At the r2SCAN meta-GGA level, MnFe (space group Pmmn) shows a G of 81.4 GPa, an E of 199 GPa, a Poisson's ratio of 0.22, a density ρ of 7.32 g/cm3, a bulk modulus under hydrostatic loading of 120 GPa and an A_U of 1.8.
At the r2SCAN+rVV10 level, Mg3ZnCl8 (space group R-3m) shows an electron effective mass m* of 0.52 m_e.
At the r2SCAN meta-GGA level, Zr3RhAu2Zn3 (space group P-62m) shows an EFG V_zz (Zn) of 1.79 ×10²¹ V/m², a zinc electric field gradient (EFG) asymmetry parameter of 0.49, a Zn quadrupolar coupling constant C_Q (absolute value) of 5.29 MHz and a highest NQR transition frequency for Zn of 1.52 MHz.
At the r2SCAN meta-GGA level, the 99Ru nuclear gamma resonance (NGR) spectrum of Ru2ZnSn (space group Fm-3m) shows a Ru Mössbauer isomer shift with respect to ruthenium metal of -0.69 mm/s and an eQV_zz(Ru) of 0.00 mm/s.
According to r2SCAN meta-GGA, ZrPd4Zn3 (space group R-3m) has a V/N of 15.1 A^3/atom.
According to r2SCAN meta-GGA, ZnRhSnS4 (space group Imma) has a N_3d(E_F) of Zn in states/(eV·Zn atom) of 0.005, a N_4d(E_F) of Rh in states/(eV·Rh atom) of 0.69, a N_5s(E_F) of Sn in states/(eV·Sn atom) of 0.17, a N_5p(E_F) of Sn in states/(eV·Sn atom) of 0.041 and a N_3p(E_F) of S in states/(eV·S atom) of 0.18.
At the PET-OMAD-S (machine-learned potential) level, GaAlAs2 (space group P2/m) shows a modulus of rigidity (Hill average) of 29.82 GPa, a VRH Young's modulus of 76.64 GPa, a Poisson's ratio (Voigt–Reuss–Hill average) of 0.285, a H_V (empirical estimate) of 4.503 GPa, a longitudinal wave velocity of the polycrystalline aggregate of 4.764 km/s and an aggregate shear-wave velocity V_S of 2.613 km/s.
At the r2SCAN meta-GGA level, Sc2WN4 (space group Fmm2) shows a V/N of 12.3 A^3/atom.